First-principles data

Within MACE-MPA-0+D3(BJ) (machine-learned potential), Sr3CaNb2O9 in P-3m1 is found to have a volume of the conventional unit cell of 216.3 Å³, a number of atoms in the cell of 15 and a volume per atom of 14.42 Å³.
Within DFT-r2SCAN, SrCu5Au7 in Imm2 is found to have a volume of the conventional unit cell (Z = 2) of 429.8 Å³.
HfAu in P4/nmm was studied in SCAN, where its volume of the conventional unit cell (4 atoms) equals 74.96 Å³.
Within DFT-PBEsol, SrBi2O6 in P63/mcm is found to have a volume of the conventional unit cell (Z = 2) of 290.2 Å³.
Within DFT-r2SCAN, Cs2GeF6 in Fm-3m is found to have a volume of the conventional unit cell of 723.2 Å³ and a number of atoms in the cell of 36.
Within DFT-r2SCAN, TmSc3O6 in F-43m is found to have a volume of the conventional unit cell of 1011 Å³ and a number of formula units Z of 8.
Fe3GaZn2 in P4/mmm was studied in DFT-r2SCAN, where its volume of the conventional unit cell (Z = 1) equals 77.30 Å³.
rock-salt ScN in Fm-3m was studied in DFT (LDA), where its volume of the conventional unit cell equals 86.99 Å³ and its number of atoms in the cell equals 8.